Cs$_{4}$SnPbSb$_{4}$ (space group I222)
functional: DFT-HSE06
highest zone-center phonon frequency of the computed cell: 175.2 cm-1
mixing enthalpy with respect to Ibam Cs$_{2}$SnSb$_{2}$ and Ibam Cs$_{2}$PbSb$_{2}$: 0.461 meV/atom

Mn3ZnS2Te2 (space group Pm), +1.2% shear strain between [001] and [010]
functional: DFT-HSE06
remark: doubtful: the differences between the cells may be largely numerical noise or rounding
highest zone-center phonon frequency of the computed cell: 315.3 cm-1